Simulation summary

Crystal, Symmetry, Method, Result
anti-ThCr2Si2-type Gd₂BiO₂, -, PBEsol, plasma frequency per spin channel 3.1 eV; density of states at the Fermi level per spin 0.069 per eV per atom; electron–phonon coupling constant λ for each spin channel 0.60; electron–phonon transport coupling constant λ_tr for carriers of either spin 0.93
alpha-ZrSi, Pnma, r2SCAN, "ħΩ_p 2.8 eV; v_F,rms 0.50 ×10⁶ m/s; N_↑(E_F) + N_↓(E_F) 0.22 per eV per atom; electron-phonon coupling strength 0.15; transport e-ph coupling strength (λ_tr) 0.15; phonon energy at 50% of the integrated transport EPC strength λ_tr 23 meV"
Ti₃N, No. 182, r2SCAN, "ħΩ_p 1.9 eV; v_F,rms 0.24 ×10⁶ m/s; N_↑(E_F) + N_↓(E_F) 0.32 per eV per atom; electron-phonon coupling strength 0.24; transport e-ph coupling strength (λ_tr) 0.28; phonon energy at 50% of the integrated transport EPC strength λ_tr 22 meV"
LiYCu₂P₂, No. 164, r2SCAN, "ħΩ_p 1.8 eV; v_F,rms 0.61 ×10⁶ m/s; electron–phonon coupling-weighted log-average phonon energy ħω_log 16 meV; coupling-weighted RMS phonon energy 23 meV; Eliashberg function moment 2∫ω α²F(ω) dω 59 meV²; phonon energy ħω where cumulative λ(ω) reaches λ/2 17 meV"
Nb₁₀Si₆C, No. 162, r2SCAN, "ħΩ_p 3.4 eV; v_F,rms 0.37 ×10⁶ m/s; N_↑(E_F) + N_↓(E_F) 0.49 per eV per atom; electron-phonon coupling strength 0.47; transport e-ph coupling strength (λ_tr) 0.47; phonon energy at 50% of the integrated transport EPC strength λ_tr 21 meV"
Sc₃Ge₇, No. 65, r2SCAN, "ħΩ_p 4.7 eV; v_F,rms 0.70 ×10⁶ m/s; electron–phonon coupling-weighted log-average phonon energy ħω_log 15 meV; coupling-weighted RMS phonon energy 18 meV; Eliashberg function moment 2∫ω α²F(ω) dω 170 meV²; phonon energy ħω where cumulative λ(ω) reaches λ/2 16 meV"
ZrCu₄Ag, No. 216, r2SCAN, "ħΩ_p 4.2 eV; v_F,rms 0.38 ×10⁶ m/s; N_↑(E_F) + N_↓(E_F) 0.63 per eV per atom; electron-phonon coupling strength 0.48; transport e-ph coupling strength (λ_tr) 0.47; phonon energy at 50% of the integrated transport EPC strength λ_tr 16 meV"
TiGeSb, No. 129, PBEsol with spin–orbit coupling, "ħΩ_p 3.9 eV; v_F,rms 0.50 ×10⁶ m/s; N_↑(E_F) + N_↓(E_F) 0.43 per eV per atom; electron-phonon coupling strength 0.29; transport e-ph coupling strength (λ_tr) 0.31; phonon energy at 50% of the integrated transport EPC strength λ_tr 22 meV"
titanium monophosphide, No. 194, r2SCAN, a-axis plasma energy 3.1 eV; c-axis plasma frequency 2.2 eV
CsCl-type LuHg, Pm-3m, PBEsol with spin–orbit coupling, "ħΩ_p 4.9 eV; v_F,rms 0.60 ×10⁶ m/s; N_↑(E_F) + N_↓(E_F) 0.59 per eV per atom; electron-phonon coupling strength 0.47; transport e-ph coupling strength (λ_tr) 0.57; phonon energy at 50% of the integrated transport EPC strength λ_tr 6.6 meV"
TbNiAl, P-62m, r2SCAN, "ħΩ_p 3.7 eV; v_F,rms 0.35 ×10⁶ m/s; electron–phonon coupling-weighted log-average phonon energy ħω_log 14 meV; coupling-weighted RMS phonon energy 18 meV; Eliashberg function moment 2∫ω α²F(ω) dω 150 meV²; phonon energy ħω where cumulative λ(ω) reaches λ/2 13 meV"
CaTaIr₂Al, No. 119, r2SCAN, "ħΩ_p 3.7 eV; v_F,rms 0.37 ×10⁶ m/s; electron–phonon coupling-weighted log-average phonon energy ħω_log 12 meV; coupling-weighted RMS phonon energy 17 meV; Eliashberg function moment 2∫ω α²F(ω) dω 150 meV²; phonon energy ħω where cumulative λ(ω) reaches λ/2 12 meV"